Simulation summary

| crystal | symmetry | functional | principal EFG component V_zz at the Ac site [×10²¹ V/m²] | Ac-site field-gradient asymmetry parameter |
|---|---|---|---|---|
| Na3AcNp2Te6 (sodium actinium neptunium telluride) | C2/m | r2SCAN+rVV10 | 5.45 | 0.22 |